crystal	space group	system	method	remark	result	lab value
V₂CuSb₃	P-4m2, no. 115	-	r²SCAN	-	mean Bader charge (V) 0.93 e; mean Bader charge (Cu) -0.23 e; mean Bader charge (Sb) -0.54 e	-
BiP (bismuth phosphide)	C2/m, no. 12	-	r2SCAN+rVV10	-	interband ε2 (3 eV) 15; interband ε2 (5 eV) 8.1	-
BaSr₂Al₆	P6/mmm, no. 191	-	r²SCAN	-	resistivity times mean free path along worst axis 53.4 ×10⁻¹⁶ Ω m²	-
BiNi₂Te₃	R-3m, no. 166	-	r2SCAN+rVV10	-	volume 24 Å³ per atom	-
FeOI	P2/c, no. 13	-	AK13	-	net moment 0.0 μB per atom	-
Fe5Ni4Cu	P-1	-	r²SCAN	-	states at the Fermi level 0.65 per eV per atom	-
YVO₂(SeO₃)₂	P2₁/c, no. 14	-	r²SCAN	-	energy of formation -2.0 eV per atom	-
Ta₂CrMn₃	R-3m, no. 166	-	r²SCAN	doubtful	density of states within about 0.4 eV of the Fermi level 0.751 states/eV per atom; spin polarisation near the Fermi level 25.40 %; largest spin moment on one atom 2.335 μB	-
BaAu2SnTe4	I222	-	r2SCAN+rVV10	-	electrons per atom (filled shells, Ba 5p) 6.0; band centre from the valence band top (filled shells, Ba 5p) -13.93 eV; electrons per atom (filled shells, Au 5d) 9.8; band centre from the valence band top (filled shells, Au 5d) -3.65 eV; electrons per atom (filled shells, Sn 5s) 1.4; band centre from the valence band top (filled shells, Sn 5s) -8.45 eV	-
PdGaSb	P42/mmc	-	r²SCAN	-	states at the Fermi level per eV per atom of its element (Pd 4d) 0.22; states at the Fermi level per eV per atom of its element (Ga 4s) 0.14; states at the Fermi level per eV per atom of its element (Ga 4p) 0.28; states at the Fermi level per eV per atom of its element (Sb 5s) 0.085; states at the Fermi level per eV per atom of its element (Sb 5p) 0.32	-
Ca₄Pt₂Cu	R-3m, no. 166	-	r²SCAN	-	wavelength (dip in reflectance) 690 nm; reflectance (dip in reflectance) 49 %	-
Ti₃WIr₂	-	(110) film, ≈9-Å-thick layer, film plane {110} in the underlying cubic frame	HSE	-	density of states within about 0.2 eV of the Fermi level 0.610 states/eV per atom	-
Ba₂Ti₁₃O₂₂	P2₁, no. 4	-	r2SCAN+U	-	shear modulus 81.4 GPa; Young's modulus 208 GPa; Poisson ratio 0.28; density 4.85 g/cm³; hydrostatic bulk modulus 154 GPa; universal anisotropy index 0.06	-
CoGe (cobalt monogermanide)	Pnma, no. 62	calculated at 300 K	r²SCAN	-	median free path (heat carriers) 30 nm; median speed (heat carriers) 2.9 km/s; median lifetime (heat carriers) 9.4 ps	-
SrMn(CO₃)₂	R-3, no. 148	-	r2SCAN+U	-	Curie Weiss temperature -23 K	-
CsRbMgGeTe4	C2	-	r2SCAN+rVV10	-	change of the mean refractive index with pressure 121.10 10⁻³ per GPa; largest stress-optic coefficient 111.76 per TPa; largest acousto-optic figure of merit for longitudinal sound 581.22 10⁻¹⁵ s³/kg; largest Brillouin figure n⁷p²/ρv 5140 10⁻⁹ m² s/kg	-
CrF₂ (chromium(II) fluoride)	Pbca, no. 61	-	r2SCAN+U	-	largest atomic moment 3.12 μB; magnetisation 1.26 T; lead of parallel spins over the best other order 6 meV per magnetic atom	CrF2 (P21/c): ordered moment 3.96 μB (for Cr, 4.2 K)
MnSe₅	P2/m, no. 10	-	r2SCAN+SOC	-	orbital moments (spins along b, Mn) 0.030 μB	-
MoN₂ (molybdenum dinitride)	P6₃/mmc, no. 194	electrons	r2SCAN+SOC	The undoped crystal's own electrons and holes change the coefficient by 10 μV/K or more up to 10¹⁸ per cm³ at 900 K, and the second set's often at heavier doping and lower temperature too. Those values hang on the gap, and on giving electrons and holes the same relaxation time. r2SCAN usually makes a gap too narrow. HSE06 gives these bands a gap of 1.50 eV	Seebeck coefficient at 600 K (doping 1e+18 per cm³) -774 μV/K; Seebeck coefficient at 600 K (doping 1e+19 per cm³) -577 μV/K; Seebeck coefficient at 600 K (doping 1e+20 per cm³) -382 μV/K; Seebeck coefficient at 600 K (doping 1e+21 per cm³) -201 μV/K	-
BaSrAg₂Te₂F₂	P4mm, no. 99	-	r²SCAN	signs depend on the cell's orientation	second-harmonic coefficient (d31) -3.14 pm/V; second-harmonic coefficient (d33) 0.78 pm/V	-
rhombohedral TlBiS₂(10-14) on a cubic BaZrO₃(100) substrate	-	-	r2SCAN+rVV10 with HSE06 band edges	-	valence offset (film less substrate) 2.18 eV	-
CaYPdCu	Amm2, no. 38	-	r²SCAN	-	resistivity times mean free path along worst axis 21.6 ×10⁻¹⁶ Ω m²	-
AgSbTe2	I41/amd	-	HSE	-	calculated gap between filled and empty levels 0.000 eV	-
RbPSe₂S	Immm, no. 71	calculated at 300 K	r2SCAN+rVV10	-	median free path (heat carriers) 3.5 nm; median speed (heat carriers) 1.5 km/s; median lifetime (heat carriers) 2.6 ps	-